DFT results

Hf2N2O (space group I4/mmm, no. 139) by SevenNet-0 (machine-learned potential) -> volume of the conventional unit cell (Z = 2) 174.2 Å³
TaRuCN (space group P3m1, no. 156) by LDA -> cell volume (4 atoms) 49.30 Å³